Computed values

| compound | space group | functional | result |
|---|---|---|---|
| orthorhombic Mg₆Ni₅Rh | Cmmm, no. 65 | r2SCAN meta-GGA | C44 81.4 GPa; C55 80.9 GPa |
| CuCoTe4 | C2/m | r2SCAN meta-GGA | C11 78.7 GPa; C12 41.4 GPa; C13 26.1 GPa; C22 110 GPa; C23 19.3 GPa; C33 93.8 GPa |
| Cs3BeF5 | I4/mcm | r2SCAN meta-GGA | C11 37.0 GPa; C12 20.9 GPa; C13 21.4 GPa; C33 50.3 GPa; C44 13.1 GPa; C66 15.6 GPa |
| monoclinic Ba₃Mg₂In₄ | C2/m, no. 12 | r2SCAN meta-GGA | C11 40.7 GPa; C12 23.9 GPa; C13 18.8 GPa; C22 64.5 GPa; C23 14.6 GPa; C33 50.5 GPa |
| KCr(C2O4)2·2H2O | C2/m | r²SCAN+U | C44 12.1 GPa; C55 14.5 GPa; C66 10.7 GPa; C15 -5.9 GPa; C25 3.4 GPa; C35 -16.2 GPa |
| C14H10N2O4PtS4 | P-1 | r²SCAN+rVV10 | C24 4.4 GPa; C25 -4.3 GPa; C26 0.0 GPa; C34 23.7 GPa; C35 -38.3 GPa; C36 -16.5 GPa |
| tetragonal LaTiIr₂Zn | I4̄m2, no. 119 | r2SCAN meta-GGA | C11 176 GPa; C12 101 GPa; C13 126 GPa; C33 206 GPa; C44 17.4 GPa; C66 42.7 GPa |
| Ba2Mn3O8 | C2/m | r²SCAN+U | C46 1.0 GPa |
| Ba3NbV2O9 | Cm | r²SCAN+U | C11 297 GPa; C12 89.5 GPa; C13 84.0 GPa; C22 305 GPa; C23 76.7 GPa; C33 311 GPa |
| Fe5Ga3Ge2 | Cmcm | r2SCAN meta-GGA | C44 55.1 GPa; C55 58.6 GPa; C66 85.5 GPa |
| orthorhombic La₃Si₄ | Immm, no. 71 | r2SCAN meta-GGA | C44 46.5 GPa; C55 40.1 GPa; C66 74.6 GPa |
| tetragonal NdFe₄Al₈ | I4/mmm, no. 139 | r2SCAN meta-GGA | C11 261 GPa; C12 24.1 GPa; C13 40.4 GPa; C33 252 GPa; C44 67.4 GPa; C66 73.8 GPa |
| TaIr2 | I41/amd | r2SCAN meta-GGA | C11 514 GPa; C12 247 GPa; C13 220 GPa; C33 514 GPa; C44 128 GPa; C66 211 GPa |
| monoclinic Ta₂Cr₃B₄ | P2₁/c, no. 14 | r2SCAN meta-GGA | C46 2.7 GPa |
| hexagonal Y₂HfZn₆ | P6/mmm, no. 191 | r2SCAN meta-GGA | C11 184 GPa; C12 44.2 GPa; C13 57.9 GPa; C33 113 GPa; C44 55.4 GPa |
| monoclinic GaPSe₂S₂ | C2, no. 5 | r²SCAN+rVV10 | C11 40.5 GPa; C12 29.4 GPa; C13 9.9 GPa; C22 48.9 GPa; C23 25.7 GPa; C33 47.5 GPa |
| orthorhombic CrRu₆Al₅ | Cmmm, no. 65 | r2SCAN meta-GGA | C11 407 GPa; C12 140 GPa; C13 160 GPa; C22 404 GPa; C23 162 GPa; C33 382 GPa |
| triclinic ScSe₂ | P1̄, no. 2 | r²SCAN+rVV10 | C11 95.5 GPa; C12 12.3 GPa; C13 21.3 GPa; C22 36.6 GPa; C23 25.9 GPa; C33 75.2 GPa |
| hexagonal Sr₂Zn₆Ge₃ | P6̄2m, no. 189 | r2SCAN meta-GGA | C11 133 GPa; C12 41.9 GPa; C13 22.9 GPa; C33 130 GPa; C44 37.5 GPa |
| rhombohedral V₂WMo₂ | R3̄m, no. 166 | r2SCAN meta-GGA | C11 372 GPa; C12 177 GPa; C13 207 GPa; C33 336 GPa; C44 118 GPa; C14 29.2 GPa |
| triclinic C₁₃H₂₂SSi₂ | P1̄, no. 2 | r²SCAN+rVV10 | C44 7.3 GPa; C55 4.2 GPa; C66 2.9 GPa; C14 -0.1 GPa; C15 0.9 GPa; C16 -0.7 GPa |
| monoclinic C₆H₁₆Cl₂N₂O₃ | P2₁, no. 4 | r²SCAN+rVV10 | C46 -0.7 GPa |
| monoclinic C₆H₄PbS₂ | P2₁/c, no. 14 | r²SCAN+rVV10 | C44 6.3 GPa; C55 10.6 GPa; C66 12.7 GPa; C15 0.1 GPa; C25 3.7 GPa; C35 18.3 GPa |
| monoclinic Ag₂Mg₃F₈ | C2/m, no. 12 | r2SCAN meta-GGA | C46 0.4 GPa |